Formula  Symmetry  System  Method  Remark  Result  lab value
In5PAs2Sb2  Imm2  Al substituting for In (next to 2 P and 2 Sb), 10% Al  DFT-HSE06  -  theoretical largest eigenvalue gap in the neighborhood of the Fermi level 0.481 eV; theoretical HOMO-LUMO gap 0.481 eV  -
bismuth selenide  C2/m, #12  Sn substituting for Bi, site 4i at 0.02 0 0.29  r2SCAN+rVV10 with HSE06 band edges  further charges may be stable  PL band width W(300 K) for hole capture by the -1 state 0.26 eV  -
Sc8FeAg2  C2/m, #12  -  DFT-r2SCAN  -  formation energy -0.10 eV per atom  -
Ti3MoC4  R-3m  -  DFT-HSE06  -  density of states within about 0.2 eV of the Fermi energy 0.185 states/eV per atom; Hill-averaged shear modulus GH 223.7 GPa; Hill-averaged Young's modulus 538.6 GPa; C11 605.1 GPa; C12 142.2 GPa; C13 163.0 GPa  -
C10H11BrO  P2_1, #4  -  r2SCAN+rVV10  -  m*_DOS (electrons) 6.7 m₀; 300 K effective density of conduction-band states NC 4.3e+20 per cm³; ΔE to next CB 0.00 eV; effective hole mass 4.7 m₀; DOS effective mass m*_DOS (holes) 6.7 m₀; hole effective density of states (Nv) at 300 K 4.3e+20 per cm³  -
CsLiCdP2O7  Pmc2_1, #26  -  DFT-r2SCAN  -  shear modulus of elasticity 22.9 GPa; Young's modulus 59.6 GPa; Poisson's ratio ν 0.30; mass density 3.94 g/cm3; hydrostatic bulk modulus 50.0 GPa; universal anisotropy factor AU 0.27  -
Am6WO12  R-3  -  DFT-r2SCAN  -  average Bader volume per Am atom 17.8 Å3; average Bader volume per W atom 9.0 Å3; average Bader volume per O atom 13.6 Å3  -
Cu2PdTe2Se  C2/m  -  DFT-r2SCAN  -  volume-normalized absorption cross section of a small nanosphere in water (400–700 nm) 33 μm²/μm³; volume-normalized absorption cross section of a small nanosphere in water (700–1350 nm) 5.8 μm²/μm³  -
Y3MgNi2  P4/mmm  -  DFT-r2SCAN  -  Y–Ni nearest-neighbor distance 2.88 Å; closest Mg–Mg contact distance 3.40 Å  -
rhombohedral KLaO2(10-14) with a CsCl-type PrCd(110) overlayer  -  -  r2SCAN+rVV10  -  shortest film–substrate distance 2.40 Å; interface dipole 2.98 eV  -
CaIn2S4  Cccm  -  DFT-r2SCAN  -  shear modulus of elasticity 20.0 GPa; Young's modulus 51.5 GPa; Poisson's ratio ν 0.29; mass density 3.86 g/cm3; hydrostatic bulk modulus 38.3 GPa; universal anisotropy factor AU 1.4  CaIn2S4 (spinel, Fd-3m): density = 4.1 g/cm³
Ir3InB  R-3m, #166  -  DFT-r2SCAN  -  total DOS at the Fermi energy calculated with SOC 0.59 per eV per atom  -